First-principles data

- YGa2 (P6/mmm): r2SCAN+rVV10 volume of the conventional unit cell (3 atoms) 61.74 Å³
- Ba2InTe4 (P21/m): PET-OMAD-S (machine-learned potential) volume of the conventional unit cell (14 atoms) 513.2 Å³, volume per atom 36.66 Å³
- Lu2OSeF2 (R-3m): r2SCAN unit-cell volume (hexagonal axes) 530.9 Å³, number of formula units Z 6
- ordered KBr0.2Cl0.8 (C2/m): r2SCAN+rVV10 conventional cell volume 624.0 Å³, number of atoms in the cell 20, volume per atom 31.20 Å³
- Mg2CdZnTe4 (Cm): PBEsol+D3(BJ) volume of the conventional unit cell 504.4 Å³, number of formula units Z 2, volume per atom 31.52 Å³
- Ge(TeO3)2 (P21/c): HSE06 unit cell volume (Z = 2) 278.5 Å³
- fcc zirconium: PBEsol unit-cell volume (4 atoms) 88.99 Å³
- V6SnSi (Pm-3): PBEsol volume of the unit cell (8 atoms) 109.1 Å³
- BaGaNpO6 (P312): r2SCAN unit cell volume 142.7 Å³, number of atoms in the cell 9
- InAlBSb3 (Cm): r2SCAN cell volume V (12 atoms) 329.7 Å³, volume per atom 27.47 Å³
- CaP2O6 (C2/m): PET-MAD-S 1.6 (machine-learned potential) unit cell volume (18 atoms) 240.9 Å³, volume per atom 13.38 Å³
- Sb2SeTe2 (R3m): LDA volume of the conventional unit cell (hexagonal axes, Z = 3) 430.7 Å³
- AuCuSnBi (Pmm2): PBE cell volume 184.8 Å³, number of atoms in the cell 8
- ScAuSi (P-6m2): PBEsol unit-cell volume 104.0 Å³, number of formula units Z 2
- Sr2NiF6 (P-3m1): PBEsol volume of the conventional unit cell 111.8 Å³, number of atoms in the cell 9
- Ba3Ni4Ga2 (C2/m): r2SCAN conventional cell volume 420.5 Å³, number of formula units Z 2
- K6MnCl8 (Fm-3m): PET-OMat-S (machine-learned potential) conventional cell volume (60 atoms) 1976 Å³
- Mg2CdS3 (Cc): r2SCAN+rVV10 unit cell volume 559.0 Å³, number of formula units Z 4
- Ti2ReB6 (P-6m2): r2SCAN unit cell volume 82.35 Å³, number of formula units Z 1
- SnSeTe (R3m): PBE+D3(BJ) cell volume (hexagonal axes) 244.7 Å³, number of formula units Z 3, volume per atom 27.19 Å³
- Ca2CdTeO6 (Fm-3m): HSE06 unit cell volume (Z = 4) 538.2 Å³
- Pb4Sn2Mg2Te7S (P1): r2SCAN unit-cell volume (16 atoms) 504.7 Å³
- Mn4N (P-43m): PBEsol (remark: doubtful) unit cell volume 50.60 Å³, number of atoms in the cell 5
- RuNiCuAl3 (Amm2): SG4 cell volume (12 atoms) 156.1 Å³
- tetragonal triuranium silicide: PET-OMATPES (a learned potential that was trained on r2SCAN), at its own relaxed structure and not DFT's unit cell volume 304.5 Å³, number of formula units Z 4
- SbBP2 (P3m1): vdW-DF-C09 volume of the unit cell (Z = 1) 71.62 Å³
- Al3BP4 (Amm2): GFN1-xTB (tight binding) unit-cell volume 306.1 Å³, number of formula units Z 2
- W3Ge2Si4 (Fmm2): MACE-MPA-0 (machine-learned potential) unit cell volume 506.3 Å³, number of formula units Z 4
- ZrTi2O (Cmmm): r2SCAN+rVV10 volume of the unit cell 117.5 Å³, number of atoms in the cell 8
- La2RuSe (R-3m): HSE06 unit cell volume (hexagonal axes) 329.7 Å³, number of formula units Z 3
- Fe2RhIr (Fm-3m): r2SCAN unit-cell volume (Z = 4) 212.6 Å³
- rock-salt CsH (Fm-3m): PBEsol conventional cell volume (Z = 4) 243.8 Å³, volume per atom 30.47 Å³